Formula  Symmetry  Functional  ħω_p (largest principal component) [eV]  Plasma frequency spread Δωp (max − min) [eV]
NaAl5Ge  P4/nmm  r²SCAN+rVV10  7.77  6.72
Pd3H4  R-3m  r²SCAN+rVV10  6.65  0.02
La2H5  R-3m  r²SCAN+rVV10  3.06  0.79
Cu4TeS3  R-3m  r²SCAN+rVV10  4.64  3.39
NbTe4  P4/mcc  r²SCAN+rVV10  3.08  1.18